Calculated properties

CeIr3B2(20-21) slab in P6/mmm, No. 191 / DFT-r2SCAN / work function 3.92 eV
Tl2Ni2O7 in Fd-3m, No. 227, temperature: 900, bands: hse06, carriers: electrons, doping: 19 / AMSET without the carriers' screening of phonons (r²SCAN's bands fitted to HSE06's, with spin-orbit coupling) / conductivity with 10¹⁹ electrons per cm³ at 900 K by AMSET 2 S/cm